Simulation summary

Task: estimate the r2SCAN meta-GGA result for ZrMoN2 in P3m1.
Answer: DOS near E_F (about ±0.4 eV) 0.552 states/eV per atom

Task: estimate the DSH result for rhombohedral Ag1 Ca1 I1 Se1 in R3̄m, rhombohedral (in the CaAgTeI lattice).
Answer: calculated direct gap E_g,dir 3.394 eV